[r2SCAN with hybrid band edges] 4H-SiC channel with an amorphous Ta0.8Y0.2O2.3 dielectric (remark: a learned potential made the glass): hole injection barrier = 2.173 eV
[r2SCAN with HSE06 band edges] amorphous ZrO2 with a crystalline Ti3Re overlayer (remark: a learned potential made the glass; doubtful): p-type barrier height = 4.197 eV
[r2SCAN with HSE06 band edges] Sr3Co on amorphous HfSiO4 (remark: a learned potential made the glass; doubtful): p-type barrier height = 5.22 eV
[r2SCAN with HSE06 band edges] amorphous SiO2 with a Sr3Nb overlayer (remark: a learned potential made the glass; doubtful): p-type barrier height = 6.466 eV
[r2SCAN with HSE06 band edges] Ca3Fe on amorphous HfO2 (remark: a learned potential made the glass; doubtful): p-type barrier height = 4.549 eV
[r2SCAN with hybrid band edges] GaN channel with an amorphous B0.5Si0.5O0.39N0.91 dielectric (remark: a learned potential made the glass): hole injection barrier = -0.214 eV
[r2SCAN with HSE06 band edges] amorphous HfO2 with a largely disordered Sc3Ni overlayer, with 4.5 O/nm² at the interface (remark: a learned potential made the glass; doubtful): p-type barrier height = 4.555 eV
[r2SCAN with hybrid band edges] GaN channel with an amorphous Y0.9Ta0.1O1.6 dielectric (remark: a learned potential made the glass): hole injection barrier = 1.193 eV
[r2SCAN+rVV10 with HSE06 band edges] Fm-3m Ag(100) on Pm-3m CsPbCl3(100) (remark: this method failed a lab check: a barrier's change between two metals on one substrate): p-type barrier height = 1.02 eV
[r2SCAN with HSE06 band edges] Pt3Au on amorphous ZrO2 (remark: a learned potential made the glass; doubtful): p-type barrier height = 2.89 eV
[r2SCAN with HSE06 band edges] RuW on amorphous HfO2 (remark: a learned potential made the glass; doubtful): p-type barrier height = 3.778 eV
[r2SCAN with HSE06 band edges] amorphous HfO2 with a GaW overlayer (remark: a learned potential made the glass; doubtful): p-type barrier height = 3.81 eV
[r2SCAN with HSE06 band edges] amorphous HfO2 with a largely disordered Al3Ru overlayer, with 2 O/nm² at the interface (remark: a learned potential made the glass; doubtful): p-type barrier height = 4.471 eV
[r2SCAN with HSE06 band edges] crystalline V3AlN4 on amorphous HfO2 with 7 O/nm² between them (remark: a learned potential made the glass; doubtful): p-type barrier height = 3.915 eV
[r2SCAN with HSE06 band edges] BiCd on amorphous Al2O3 (remark: a learned potential made the glass; doubtful): p-type barrier height = 4.278 eV
[r2SCAN with HSE06 band edges] Ca on InAlAs2(110) (remark: this method failed a lab check: a barrier's change between two contacts on one III–V crystal; this method failed a lab check: a barrier's change between two nitrides or other such compounds on Si or Ge): p-type barrier height = 1.34 eV